Calculated properties

compound	space group	system	theory	result	measured
zinc-blende CdS	F-43m	-	SCAN	calculated maximum gap around the Fermi energy 1.518 eV; calculated energy separation between the highest filled and lowest empty states 1.518 eV	band gap = 2.5 eV (cubic, direct)
In$_2$AlGaO$_6$	R3	-	HSE06@PBE	calculated maximum gap around the Fermi energy 3.383 eV; calculated energy separation between the highest filled and lowest empty states 3.383 eV	-
ordered WS$_{1.5}$Se$_{0.5}$	P3m1	neutral Se-on-W antisite defect (next to 6 S), 24-atom cell	HSE06@PBE	calculated maximum gap around the Fermi energy 0.590 eV	-
rhombohedral sodium metaniobate	R3c	N substituting for O, 16.7% N	B3LYP	calculated maximum gap around the Fermi energy 1.016 eV; calculated energy separation between the highest filled and lowest empty states 0.000 eV; total magnetic moment per cell 1 μ_B; largest on-site spin moment 0.596 μ_B	undoped NaNbO3 (Pbcm): band gap = 3.28 eV (approximate)